Compound, Space group, Method, Result
SrHfSi2O7, #5, DFT (r2SCAN), wavenumber of the most intense Raman band 438 cm⁻¹; area fraction of the most intense Raman line in per cent 9; scattering efficiency of the strongest Raman line 9.9 ×10⁻⁹ per cm per sr; Raman efficiency (total) 120 ×10⁻⁹ per cm per sr; average ion-clamped dielectric constant 3.12
V4GeSiN2, #187, DFT (r2SCAN), "resistivity × MFP, worst axis 31.8 ×10⁻¹⁶ Ω m²; current spin polarisation P 1 %"